Calculated properties

Crystal	Symmetry	Functional	Result
FeNbTe3	P21/m	r2SCAN+rVV10 shifted to the HSE06 gap	n_∞ 5.57; electronic dielectric constant 31.0; n at 589 nm 3.47; long-wavelength Δn 3.253; Δn(589 nm) 0.946; photon energy hν at the 1 per micron onset of direct absorption 0.47 eV
Cs2In6Ge3Te14	No. 164	r2SCAN+rVV10 shifted to the HSE06 gap	n_∞ 2.79; electronic dielectric constant 7.76; n at 589 nm 3.26; long-wavelength Δn 0.038; Δn(589 nm) 0.077; photon energy hν at the 1 per micron onset of direct absorption 1.92 eV
K3PaSi2O8	No. 164	r2SCAN shifted to the HSE06 gap	n_∞ 1.67; electronic dielectric constant 2.79; n at 589 nm 1.69; long-wavelength Δn 0.008; Δn(589 nm) 0.009; Abbe number (ν_d) 41
Ba3Hf2Se7	No. 65	r2SCAN+rVV10 shifted to the HSE06 gap	n_∞ 2.86; electronic dielectric constant 8.19; n at 589 nm 3.53; long-wavelength Δn 0.088; Δn(589 nm) 0.384; photon energy hν at the 1 per micron onset of direct absorption 1.43 eV
Fr3EuF6	No. 166	r2SCAN shifted to the HSE06 gap	n_∞ 1.44; electronic dielectric constant 2.06; n at 589 nm 1.44; long-wavelength Δn 0.005; Δn(589 nm) 0.005; Abbe number (ν_d) 110
superfluorous phase B (Mg10Si3O14F4)	-	r2SCAN shifted to the HSE06 gap	n_∞ 1.60; electronic dielectric constant 2.57; n at 589 nm 1.61; long-wavelength Δn 0.009; Δn(589 nm) 0.009; Abbe number (ν_d) 85
ordered Ba0.75Ca0.25S	No. 65	r2SCAN+rVV10 shifted to the HSE06 gap	n_∞ 2.12; electronic dielectric constant 4.49; n at 589 nm 2.22; long-wavelength Δn 0.003; Δn(589 nm) 0.005; Abbe number (ν_d) 14
AgInSnSe4	No. 74	r2SCAN+rVV10 shifted to the HSE06 gap	n_∞ 3.10; electronic dielectric constant 9.60; n at 589 nm 3.07; long-wavelength Δn 0.027; Δn(589 nm) 0.244; photon energy hν at the 1 per micron onset of direct absorption 0.89 eV
C12H16Cl3N8Ru	C2/c	r2SCAN+rVV10 shifted to the HSE06 gap	n_∞ 1.76; electronic dielectric constant 3.11; n at 589 nm 1.80; long-wavelength Δn 0.013; Δn(589 nm) 0.030; photon energy hν at the 1 per micron onset of direct absorption 2.38 eV
Na2PdTe2	No. 36	r2SCAN+rVV10 shifted to the HSE06 gap	n_∞ 3.03; electronic dielectric constant 9.19; n at 589 nm 3.74; long-wavelength Δn 0.945; Δn(589 nm) 1.337; photon energy hν at the 1 per micron onset of direct absorption 1.64 eV
BiMnInO6	No. 163	r2SCAN+U shifted to the HSE06 gap	n_∞ 2.34; electronic dielectric constant 5.49; n at 589 nm 2.48; long-wavelength Δn 0.190; Δn(589 nm) 0.215; Abbe number (ν_d) 12
K(H2SO4)(HSO4)	P21/c	r2SCAN shifted to the HSE06 gap	n_∞ 1.51; electronic dielectric constant 2.27; n at 589 nm 1.52; long-wavelength Δn 0.050; Δn(589 nm) 0.052; Abbe number (ν_d) 88